formula & space group & functional & result \\
\hline
tetragonal MnCaC & P4/nmm & r²SCAN & calculated density 3.61 g/cm3; decomposition energy (negative if stable) 51 meV/atom; atomisation energy per atom 4.41 eV atom⁻¹; N(EF) 0.24 per eV per atom \\
orthorhombic FeSr₃Si₂O₈ & Pmc2₁ & r2SCAN+U & calculated density 4.19 g/cm3; decomposition energy (negative if stable) 107 meV/atom \\